Crystal & Space group & Functional & Least pitch of two waveguides at 532 nm [nm] \\
\hline
Ga$_2$MgN$_4$Sn & I$\bar{4}$2m & MPB, on r2SCAN with the gap of HSE06 & 636 \\